Rb<sub>3</sub>AgCo<sub>2</sub>Cl<sub>8</sub> (P-3m1, No. 164)
functional: r2SCAN+U+rVV10
net spin moment: 0.00 μB per atom

Fr<sub>2</sub>AgAsS<sub>4</sub> (P-1, No. 2)
functional: r2SCAN+rVV10
principal EFG component V<sub>zz</sub> at the Ag site: 9.77 ×10²¹ V/m²
Ag-site field-gradient asymmetry parameter: 0.47
principal EFG component V<sub>zz</sub> at the As site: -2.13 ×10²¹ V/m²
As-site field-gradient asymmetry parameter: 0.88
magnitude of e²qQ/h at the As site: 16.0 MHz
highest NQR transition frequency for As: 8.98 MHz